{"formula": "a-Hf2Si2N2O5", "case": "F_N defect", "xc": "DFT-HSE06", "remark": "this method missed its lab check in oxides; a learned potential made the glass; only 2 of 6 sites gave a value", "σ of the vertical level E − E_V over sites, q = +1 → 0 [eV]": 0.10}
{"formula": "chalcopyrite CdSiAs2", "sg": "I-42d", "case": "+2% [001] uniaxial strain, lateral dimensions fixed", "xc": "DFT-PBEsol", "hole effective mass (harmonic mean over directions) [m_0]": 0.092, "E_strain [meV atom⁻¹]": 2.447, "uniaxial stress (tension positive) [GPa]": 1.725}
{"formula": "In2VO5", "sg": "Pnma", "xc": "DFT-r2SCAN", "density ρ [g/cm3]": 6.40, "energy relative to the most stable decomposition products [meV atom⁻¹]": 9, "cohesive energy E_c [eV/atom]": 5.10, "expt.": "density = 6.52 g/cm³ (single crystal, measured density)"}
{"formula": "ZrTe", "sg": "P-6m2", "case": "Te and Zr on each other's sites, charge: 0", "xc": "DFT-r2SCAN", "formation energy of a close antisite pair [eV]": 5.07}
{"formula": "NiP4O11(10-1) surface", "sg": "P21/c", "case": "terminated by a half-occupied layer of O, with a half-occupied layer of O, PO, P, PO, a half-occupied layer of O, 2 O, a half-occupied layer of O, 2 O, O, P, Ni, Ni, P, O, 2 O, 2 O, 2 O, 2 O, PO, P, PO, PO, P, PO, 2 O, 2 O, 2 O and 2 O beneath", "xc": "r²SCAN+U", "theoretical surface band gap [eV]": 3.15}
{"formula": "SrNbO3", "sg": "P4/mbm", "xc": "DFT-PBEsol", "E_f [eV/atom]": -2.94}
{"formula": "K2PtS2", "sg": "Immm", "xc": "DFT-r2SCAN", "K phonon band center [cm-1]": 117, "Pt phonon band center [cm-1]": 116, "S phonon band center [cm-1]": 246}
{"formula": "Y2RhIr4B4", "sg": "Fmmm", "xc": "DFT-r2SCAN", "ε″ (interband, 0.5 eV)": 23, "ε″ (interband, 0.75 eV)": 13, "ε″ (interband, 1 eV)": 23, "ε″ (interband, 1.25 eV)": 27, "ε″ (interband, 1.5 eV)": 24, "ε″ (interband, 2 eV)": 19}